DFT results

| Compound | Symmetry | Method | Highest infrared-active longitudinal optical mode frequency [cm^-1] |
|---|---|---|---|
| YZnAsO | P4/nmm | r2SCAN | 560 |
| Cs2MnTe2 | Ibam | r2SCAN+rVV10 and HSE06 | 199 |
| ordered Hf0.75Ti0.25O2 | P-1 | r2SCAN | 817 |
| ordered MgTe0.25Se0.75 | R3m | r2SCAN and r2SCAN+rVV10 | 339 |